DFT results

r²SCAN gives Na₄Mn₃TiS₈ [R3̄m, no. 166] a V/N of 18.6 A^3/atom.
r²SCAN predicts that InPO4 [I41/amd] (at 300 K) has an a-axis lattice thermal conductivity of a single 100 nm grain of 5.4 W/mK, a lattice contribution to the thermal conductivity along b within one grain of size 100 nm of 5.4 W/mK and a phonon thermal conductivity in the c direction inside one 100 nm grain of 7.0 W/mK.
MACE-MPA-0 (machine-learned potential) predicts that CeIrGa₃ [Fmm2, no. 42] has a V/N of 19.4 A^3/atom.
r²SCAN + spin-orbit coupling predicts that BaNi₂Ir [R3̄m, no. 166] has an orbital contribution to the Ni magnetic moment with spins oriented along the a axis of 0.014 μ_B.
r²SCAN with HSE06 band edges predicts that a Mg atom occupying an In lattice site (Mg_In) in ordered In₀.₂₅Ga₀.₇₅N [P3m1, no. 156] (in equilibrium with the phases into which the crystal would decompose) (remark: further charges may be stable) has a formation energy E_f of the defect with charge -1 for a Fermi level at the top of the valence band of 1.29 eV.
r²SCAN gives Y₂Pd₆As₃ [P6̄2m, no. 189] a D(EF) of 0.38 per eV per atom.
HSE06+BSE predicts that Rb₂H₄SeSI₂ [Pmm2, no. 25] has an exciton binding energy (lowest direct state) of 1.305 eV and a real part of the complex refractive index at 589 nm with excitonic effects of 1.932.
r²SCAN gives calcium dichromate (CaCr₂O₇) [P2₁, no. 4] a principal component of the electric field gradient at the calcium site of 2.29 ×10²¹ V/m², a (Vxx − Vyy)/Vzz at the Ca site of 0.77, an abs(CQ) for Ca of 2.26 MHz and a highest-frequency Ca NQR line of 0.455 MHz.